Calculated properties

Calculations on hexagonal LiPd(10-10) on an orthorhombic LaYO3(100) substrate with r2SCAN+rVV10 (remark: this method failed a lab check: work of separation) yield a work of separation of 1.49 J/m².
With r2SCAN+rVV10, we obtain for α-OsP4 a calculated band gap of 0.81 eV. As measured, it has a band gap of 0.4 eV (r, CdP4 type, powder, 300 to 500 K, thermal gap, twice the resistivity activation energy, resistivity vs temperature).
With DFT-r2SCAN, we obtain for Yb4(AsO2)2(AsO3)(AsO4) in P1 a states at the Fermi level of 0.65 per eV per atom.
Calculations on In5SbS9 in P31m with r2SCAN+D3(BJ) yield a volume of 23.0 Å³ per atom.
Calculations on M'-type TaDyO4 (at a temperature of 300 K) with DFT-r2SCAN yield a cubic forces at classical thermal displacements percent of harmonic of 14, a four phonon percent of heat carrying phonons scattering of 4 and a tunnelling percent of conductivity of 4.
With DFT-HSE06, we obtain for vacancy-mediated Zr diffusion on the Hf sublattice in polar orthorhombic HfO2 (-4 charge state) (remark: The r2SCAN search in 96 sites also met a path whose top is at only about 2.3 eV) a migration barrier (within the (0 1 0) plane) of 2.79 eV and a top of the highest hop in which the guest moves of 2.80 eV.
Calculations on elpasolite HoNaCs2Cl6 with DFT-HSE06 (remark: 4f levels left out) yield a calculated least direct gap of 6.66 eV.
Calculations on the B10O9N4(0001) surface in P-62m, #189 with DFT-r2SCAN yield a surface energy of 0.01 J/m².